{"compound": "Rh₅Ir₂Pt₅", "space_group": "C2/m, no. 12", "method": "r²SCAN", "interband ε2 (0.5 eV)": 177, "interband ε2 (0.75 eV)": 93, "interband ε2 (1 eV)": 62, "interband ε2 (1.25 eV)": 47, "interband ε2 (1.5 eV)": 39, "interband ε2 (2 eV)": 28}
{"compound": "La₃Ni₇Al₂", "space_group": "R3̄m, no. 166", "method": "r²SCAN", "interband ε2 (3 eV)": 15, "interband ε2 (5 eV)": 7.7}